Simulation summary

- Ba2InO3Br (space group P4/nmm): r2SCAN ΔE_hull 0.0 meV/atom, cohesive energy 4.82 eV atom⁻¹, calculated density 6.06 g/cm^3
- Ti5Si2C3 MAX phase: r2SCAN Drude plasma frequency calculated with r2SCAN 4.04 eV, ρ(300 K) for 8 nm × 8 nm wire from r2SCAN 27.3 uOhm cm, Ziman resistivity ρ_e-ph at T = 77 K (r²SCAN) 2.08 uOhm cm, τ_Drude (300 K, r2SCAN) 16.3 fs, r2SCAN phonon-limited TCR at room temperature 0.412 % per K, resistivity anisotropy ρ_max/ρ_min (r2SCAN) 3.20
- Sc4AlInSi4 (space group P4/m), +4.5% shear strain between [110] and [001]: PBEsol theoretical E_g 0.00 eV
- magnesium diboride (0001) (P6/mmm) on magnesium antimonide (0001) (P-3m1): r2SCAN+rVV10 with HSE06 band edges (remark: this method failed a lab check: a barrier's change between two metals on one substrate) φ_Bn 0.250 eV, φ_Bp 0.268 eV